Calculated properties

r²SCAN run on Ti5MoNi4 in P4/mmm finished: mean Bader basin volume V_Bader of Ti = 10.3 Å3, mean Bader basin volume V_Bader of Mo = 19.9 Å3, mean Bader basin volume V_Bader of Ni = 16.9 Å3
r2SCAN+rVV10 run on orthorhombic Ca2Ge(100)/trigonal ZrSe2(0001) finished: W_sep = 1.07 J m-2, shortest nearest-neighbour distance across the interface = 2.85 angstrom
r2SCAN+SOC run on Ag1 Ba1 La1 Se3 in Cmcm, conduction electrons finished: S at carrier concentration 1e+18 cm⁻³ and T = 600 K = -561 μV K⁻¹, S at carrier concentration 1e+19 cm⁻³ and T = 600 K = -364 μV K⁻¹, S at carrier concentration 1e+20 cm⁻³ and T = 600 K = -178 μV K⁻¹, S at carrier concentration 1e+21 cm⁻³ and T = 600 K = -51 μV K⁻¹
r²SCAN run on europium dihydride (EuH2) in Pnma, 300 K finished: κ_lat = 8.2 W/m·K, kL (no isotope scattering) = 8.4 W/m·K, phonon thermal conductivity for a grain size of 100 nm = 5.5 W/m·K, lattice thermal diffusivity = 4.9 mm²/s, volumetric heat capacity at constant volume = 1.69 MJ/(m³ K), Cv-weighted anharmonic phonon linewidth as % of frequency = 3.8